Calculated properties

We ran r²SCAN+U on ULi₄F₈ in Pnma and found that its bulk over shear modulus is 1.87, its longitudinal sound speed is 4.59 km/s, its transverse sound speed is 2.56 km/s, its mean sound speed is 2.85 km/s, its Debye temperature is 384 K and its minimum lattice thermal conductivity is 1.1 W/(m K).
We ran DFT (r2SCAN) on CaFeAl4 in Pmma and found that its Neel temperature is 244 K, its mean field temperature is 316 K, its Curie Weiss temperature is 223 K, its magnon bandwidth is 168 meV and its fastest magnon speed is 34 km/s.
When VOF in P2₁ is calculated with r²SCAN+U, the bulk modulus is 169 GPa.
We ran DFT (r2SCAN) on RuPd3Al4 in P4/mmm and found that its interband ε2 (3 eV) is 6.8 and its interband ε2 (5 eV) is 5.7.
When KBaSiO₄H in P2₁ is calculated with DFT (r2SCAN), the electrons per atom (filled shells, K 3p) is 6.0, the band centre from the valence band top (filled shells, K 3p) is -12.02 eV, the electrons per atom (filled shells, Ba 5p) is 5.9, the band centre from the valence band top (filled shells, Ba 5p) is -10.36 eV, the electrons per atom (filled shells, H 1s) is 0.4 and the band centre from the valence band top (filled shells, H 1s) is -6.78 eV.
When ordered In₀.₅Al₀.₅As₀.₅Sb₀.₅ in Pmm2 (+2.4% uniaxial deformation along [010]) is calculated with MACE-MPA-0 (machine-learned potential), the volume is 29.4 Å³/atom.
When electrons in the conduction band of PdHgP₂O₇ in C2/c is calculated with HSE06 with spin–orbit coupling, the Seebeck coefficient at 600 K (doping 1e+18 per cm³) is -699 μV/K, the Seebeck coefficient at 600 K (doping 1e+19 per cm³) is -501 μV/K, the Seebeck coefficient at 600 K (doping 1e+20 per cm³) is -305 μV/K and the Seebeck coefficient at 600 K (doping 1e+21 per cm³) is -122 μV/K.
We ran HSE12 on PdYbAs in P6̄2m (at a pressure of 6 GPa) (remark: 4f levels left out) and found that its theoretical band gap is 0.00 eV.